{"formula": "BaCrThN4", "sg": "P2_1/m", "xc": "HSE06", "calculated bandgap energy [eV]": 2.69}
{"formula": "Zr0.257Hf0.743S2", "sg": "P-3m1", "case": "randomly substituted solid solution", "xc": "HSE06", "calculated bandgap energy [eV]": 1.78}
{"formula": "RuAl3", "sg": "P63/mmc", "case": "-2% biaxial strain in the (11-20) plane", "xc": "PBEsol", "calculated bandgap energy [eV]": 0.00}
{"formula": "In5Sn", "sg": "C2/m", "xc": "HSE12s", "calculated bandgap energy [eV]": 0.00}